Computed values

Formula; Symmetry; System; Theory; Result; measured
CuAlSTe; Cc; +3% biaxial strain in the (001) plane; LDA; theoretical E_g (direct) 1.060 eV; -
Mg₂Ge₄S₃Se₃; Cm, no. 8; -; HISS; "theoretical E_g (direct) 1.487 eV; directional harmonic mean hole mass ⟨1/m_h*⟩⁻¹ 0.355 m_0"; -
HgZnSSe; R3m, no. 160; under biaxial strain of -3% in the (0001) plane; PBE0; theoretical E_g (direct) 1.264 eV; -
Si2CN4; Aea2; +1% biaxial strain in the (001) plane, other dimensions held; r2SCAN+D4; theoretical E_g (direct) 4.948 eV; -
C₅H₁₀N₂Te₂; C2/c, no. 15; under 6 GPa; rVV10; theoretical E_g (direct) 1.111 eV; -
wurtzite-stannite Cu₂ZnSiS₄; -; +2.25% axial strain in the [001] direction; evGW0@r2SCAN; theoretical E_g (direct) 2.395 eV; unstrained Cu2ZnSiS4 (wurtz-stannite, Pmn21): smallest direct gap 3.39 eV (single crystal, E perpendicular to c, extrapolated to 0 K, piezoreflectance)
MgHgTe₂; Pmn2₁, no. 31; -; PBEsol; theoretical E_g (direct) 0.314 eV; -
GaAl₂P₃; Imm2, no. 44; under biaxial strain of +2% in the (001) plane; HSE06; theoretical E_g (direct) 2.657 eV; -
ZnSe; R3m, no. 160; -; HSE06; theoretical E_g (direct) 2.405 eV; ZnSe (cubic, F-43m): band gap 2.6 eV
AlB2P3; P3m1; -; LDA (VWN); theoretical E_g (direct) 1.448 eV; -
LuF₃; Pm3̄m, no. 221; -1.2% axial strain in the [001] direction; AM05; theoretical E_g (direct) 6.372 eV; -
C₆H₆IP; P2₁/m, no. 11; -; LDA; theoretical E_g (direct) 2.845 eV; -